CoGa2 (space group P4/mmm), u: 4.0, double counting: fixed, kelvin: 600, wavelength: 555 by r²SCAN+DMFT at 600 K with U = 4 eV and a fixed double counting → paramagnetic gap from the DMFT optics calculation 0.0 eV, reflectance at a wavelength of 555 nm from dynamical mean-field theory 37 %, DMFT absorption coefficient at 555 nm 37.1 per μm, conductivity spectral weight from 0 to 0.5 eV in DMFT, normalised to its band-theory value 93 %, DMFT-calculated solar-weighted absorptance of the optically smooth metal 49 %, DMFT-calculated visible light transmission (VLT) through a 10 nm metal layer 41 %